Crystal & Space group & Functional & Result \\
\hline
Sc$_8$P$_4$S$_3$ & C2/m & r2SCAN & energy above hull 20 meV/atom; cohesive energy 5.43 eV/atom; states at Fermi level 0.43 per eV per atom; unenhanced Sommerfeld coefficient 15.3 mJ/(mol K²); density 3.35 g/cm³ \\
AuSr$_2$ & Fm-3m & LDA & lowest optical phonon at the zone centre (negative if imaginary) 92.83 cm⁻¹; mean linear thermal expansion coefficient at 300 K 19.93 10⁻⁶/K; mean Grüneisen parameter at 300 K 1.511; heat capacity at constant pressure at 300 K 77.67 J/(mol K); entropy at 298.15 K 154.14 J/(mol K) \\
Ti$_2$ScN$_3$ & Immm & r2SCAN & vibrational entropy (50 K) 1.2 J/(mol K); vibrational entropy (100 K) 12.0 J/(mol K); vibrational entropy (200 K) 49.8 J/(mol K); vibrational entropy (298 K) 88.8 J/(mol K); vibrational entropy (600 K) 177.0 J/(mol K); vibrational entropy (1000 K) 249.6 J/(mol K) \\
Zn$_3$PtZr & P2$_1$/m & r2SCAN & energy above hull 82 meV/atom; cohesive energy 3.66 eV/atom; states at Fermi level 0.46 per eV per atom; unenhanced Sommerfeld coefficient 5.40 mJ/(mol K²); density 10.18 g/cm³; formation energy with spin-orbit coupling -0.493 eV/atom \\